Na₃MgNbO₅ (space group C2) | r2SCAN | energy of formation: -2.52 eV/atom